DFT results

compound & space group & method & average Na Bader charge [e] & average Ni Bader charge [e] & average Mn Bader charge [e] & average O Bader charge [e] \\
\hline
monoclinic Na$_4$Ni$_3$MnO$_8$ & C2/m & r2SCAN+U & 0.86 & 1.37 & 1.99 & -1.19 \\